Simulation summary

BeO (10-10) (P63mc)/Mo2N (100) (I41/amd) stack by r²SCAN+rVV10 (remark: this method missed its lab check) -> static permittivity of the film's bulk crystal along the normal 6.71, electronic permittivity of the film's bulk crystal along the normal 2.95
BaF2 (111) (Fm-3m)/TaN (100) (Fm-3m) stack by r²SCAN+rVV10 (remark: this method missed its lab check) -> static permittivity of the film's bulk crystal along the normal 7.33, electronic permittivity of the film's bulk crystal along the normal 2.30